crystal & space group & system & functional & remark & result \\
\hline
Ti$_{4}$CrIr$_{3}$ & P4/mmm, #123 & - & DFT (r2SCAN) & - & reflectance (450 nm) 52 %; reflectance (550 nm) 52 %; reflectance (633 nm) 53 %; reflectance (650 nm) 53 % \\
NaScTe$_{2}$ & R-3m, #166 & - & PBEsol, with the gap widened to HSE06's & - & electronic permittivity with the gap widened to HSE06's 7.9; static permittivity with the gap widened to HSE06's 19.0 \\
Al$_{8}$SbAs$_{7}$ & F-43m, #216 & mobile electrons & PBEsol on HSE06 bands & - & highest phonon energy 48 meV \\
RhLa₆Cl₁₁ & C2/m & - & r2SCAN+rVV10 & - & field gradient Vzz (Rh) 41.4 ×10²¹ V/m²; field gradient's asymmetry (Rh) 0.09 \\
C$_{7}$H$_{6}$AgNO$_{2}$ & Pna2$_{1}$, #33 & - & r2SCAN+rVV10 & - & shear modulus 5.7 GPa; Young's modulus 15.4 GPa; Poisson ratio 0.35; density 2.42 g/cm³; hydrostatic bulk modulus 16.7 GPa; universal anisotropy index 1.8 \\
Ta$_{3}$W (112) & Immm, #71 & - & DFT (r2SCAN) & - & surface energy 2.8 J/m² \\
La$_{2}$Sc$_{3}$In$_{4}$ & P2$_{1}$/c, #14 & - & DFT (r2SCAN) & - & mean Bader charge (La) 1.34 e; mean Bader charge (Sc) 1.42 e; mean Bader charge (In) -1.74 e \\
amorphous B$_{0.529}$C$_{0.114}$N$_{0.357}$:H (30 at.% H, mass density 2.038 g cm⁻³) & - & - & r2SCAN+rVV10 & a learned potential made the glass & harmonic heat capacity (100 K) 0.209 J/(g K); harmonic heat capacity (150 K) 0.408 J/(g K); harmonic heat capacity (200 K) 0.621 J/(g K); harmonic heat capacity (250 K) 0.834 J/(g K); harmonic heat capacity (300 K) 1.04 J/(g K); harmonic heat capacity (400 K) 1.39 J/(g K) \\
Ta$_{2}$Nb$_{2}$Ru & I4/mmm, #139 & - & DFT (r2SCAN) & - & interband ε2 (3 eV) 18; interband ε2 (5 eV) 17 \\
MnIr$_{2}$ & Cm, #8 & - & DFT (r2SCAN) & - & sizes of spin moments (with spin-orbit coupling, Mn) 3.63 μB \\
PtRu$_{2}$(NH$_{3}$)$_{10}$Cl$_{10}$ & C2/m, #12 & 99Ru Mössbauer effect & r2SCAN+rVV10 & - & isomer shift against Ru metal (Ru) -0.45 mm/s; quadrupole coupling (Ru) -1.78 mm/s; field gradient Vzz (Ru) -23.0 ×10²¹ V/m²; field gradient's asymmetry (Ru) 0.33 \\
KCa4(BO3)3 & Ama2 & Ba on K's site & r2SCAN with HSE06 band edges & - & transition level above valence band (+1/0) 5.56 eV; transition level below conduction band (+1/0) 0.92 eV; transition level above valence band (0/-1) 5.58 eV; transition level below conduction band (0/-1) 0.91 eV; transition level above valence band (-1/-2) 6.33 eV; transition level below conduction band (-1/-2) 0.15 eV \\
SrMnRuAs$_{2}$ & I-4m2, #119 & - & DFT (r2SCAN) & - & log moment slope with log volume 0.54; hydrostatic bulk modulus 71.7 GPa \\
barium manganite & P6$_{3}$mc, #186 & r2SCAN+U relaxed structure & r2SCAN+U with independent particles and HSE06's gap, at long wavelengths & - & refractive index 2.16; birefringence 0.232 \\
β-Si3N4 & P63/m & vacancy of Si next to interstitial O & hybrid DFT (HSE06) & v_Si–O_i(0) can rearrange into a lower defect; v_Si–O_i can rearrange into a lower defect; v_Si can rearrange into a lower defect & binding energy (positive if they attract) (between neutral defects) 2.57 eV \\
K$_{2}$AgAsO$_{4}$ & I-4, #82 & - & hybrid DFT (HSE06) & - & computed band gap 3.3 eV \\
CaAg2Au4Sn & R-3m & - & DFT (r2SCAN) & - & plasma frequency 5.30 eV; rms Fermi velocity 9.15 ×10⁵ m/s; resistivity times mean free path 16.8 ×10⁻¹⁶ Ω m²; lowest plasma frequency 5.10 eV; highest plasma frequency 5.40 eV; resistivity times mean free path along best axis 16.7 ×10⁻¹⁶ Ω m² \\
Hf$_{3}$Ti$_{3}$Te$_{4}$Se$_{2}$ & R32, #155 & (1,1) superlattice & revTPSS & - & density of states within about 0.4 eV of the Fermi level 0.326 states/eV per atom \\
Ti$_{4}$AlC$_{3}$ & P6$_{3}$/mmc, #194 & - & DFT (r2SCAN) & - & permittivity at 633 nm (ε1) 7.0; permittivity at 633 nm (ε2) 23 \\
interface between a-Zr$_{0.9}$Al$_{0.1}$O$_{1.95}$ and AlGaAs$_{2}$ & - & - & dielectric-dependent PBE0 & a learned potential made the glass; this method failed its lab check & computed insulator gap 5.645 eV \\
AgCuSn & I4/mmm & - & DFT (r2SCAN) & doubtful: it includes the strain energy of another functional's geometry & energy of formation 0.1 eV per atom \\
I4/mmm Bi2O2Se(103) on F-43m ZnS(110) & - & - & r2SCAN+rVV10 with HSE06 band edges & - & valence offset (film less substrate) 0.61 eV \\
BaPd(010) (Cmcm) with a ZrSiSe(001) (P4/nmm) overlayer & - & - & r2SCAN+rVV10 & - & work of separation 0.94 J/m²; shortest distance across 3.13 Å; contact potential 2.75 eV \\
AuPdSn & Imm2, #44 & - & HISS+SOC & doubtful: it relaxed to a cell whose proportions differ from the given one's by over 8% & volume 19 Å³ per atom \\
Sr$_{0.7}$Ba$_{1.3}$CuO$_{3}$ & Immm, #71 & disordered solid solution & DFT (r2SCAN) & - & mean sizes of spin moments in atomic spheres (Cu) 0.43 μB \\
Pd$_{5}$Se & C2/m, #12 & - & DFT (r2SCAN) & - & interband ε2 (0.5 eV) 64; interband ε2 (0.75 eV) 54; interband ε2 (1 eV) 49; interband ε2 (1.25 eV) 38; interband ε2 (1.5 eV) 29; interband ε2 (2 eV) 20 \\
RbLiRhF$_{6}$ & P312, #149 & - & DFT (r2SCAN) & - & energy above hull 33 meV/atom; cohesive energy 3.86 eV/atom; density 3.51 g/cm³ \\
HfZr$_{4}$O & C2/c, #15 & - & DFT (r2SCAN) & - & quadrupole coupling size (O) 0.270 MHz; highest NQR line (O) 0.077 MHz \\
zirconium tetrafluoride & P4$_{2}$/m, #84 & at a temperature of 600 K & DFT (r2SCAN) & - & frequency below which heat is carried (50%) 73 cm-1; frequency below which heat is carried (90%) 155 cm-1 \\
magnesium oxide & - & hydrogen–vacancy defect pair (H$_{i}$–V$_{O}$) & hybrid DFT (HSE06) & - & binding energy (positive if they attract) (Fermi level at the valence band's top) -0.74 eV \\
Pd$_{4}$Cu$_{3}$ & C2/m, #12 & - & DFT (r2SCAN) & elastically unstable & elastic constant (C46) 27.9 GPa \\
ZrIr$_{3}$ on 6H-SiC(000-1) & - & - & DFT (r2SCAN) & - & interface energy 1.29 J/m² \\